DFT results

* Fe2AlSi (space group P4/mmm): r2SCAN + spin-orbit coupling orbital moments (spins along c, Fe) 0.013 μB, orbital moments (spins along a, Fe) 0.014 μB
* Ni9Pt2Cu (space group P4/mmm): r2SCAN + spin-orbit coupling orbital moments (spins along c, Cu) 0.005 μB, orbital moments (spins along a, Cu) 0.004 μB
* cubic Al1 Rh1 Ti1 V1 (space group F-43m): r2SCAN + spin-orbit coupling orbital moments (spins along a, Ti) 0.003 μB, orbital moments (spins along a, V) -0.003 μB, orbital moments (spins along a, Rh) -0.002 μB